[r²SCAN] Ca4Ga2Al [R-3m]: calcium 3d density of states at the Fermi energy per eV per calcium atom = 0.23, gallium 4s density of states at the Fermi energy per eV per gallium atom = 0.010, gallium 4p density of states at the Fermi energy per eV per gallium atom = 0.56, aluminum 3p density of states at the Fermi energy per eV per aluminum atom = 0.16
[r2SCAN+rVV10 with HSE06 band edges] Cs₂Ac₂ZrSe₆ [C2/m, #12], V_Cs center (remark: further charges may be stable): transition level ε(-/0) measured from the VBM = 0.54 eV, transition level ε(-/0) measured down from the CBM = 2.15 eV
[r²SCAN] TaW7 [P4/mmm], (101) surface, ending in half a plane of W over TaW: vacuum work function = 3.96 eV
[HSE] Cs₂LiCeBr₆ [Fm3̄m, #225]: theoretical Eg = 4.80 eV
[r2SCAN+rVV10] C₃₂H₁₈F₄ [P1̄, #2]: shortest C–H bond length = 1.08 Å, shortest C–F bond length = 1.37 Å, dNN(C–C) = 1.38 Å
[r²SCAN] Rb₃PbMg₂F₉ [P3̄m1, #164]: theoretical SOC-corrected minimum direct gap = 5.22 eV
[HSE] Ti₂Po₃O₁₀ [P1̄, #2]: V/N = 13.1 Å³ per atom
[a learned potential] amorphous Si52La48 oxynitride with 6% N: density = 4.518 g/cm^3, total atom concentration = 67.974 atoms/nm³, average cation coordination number = 5.558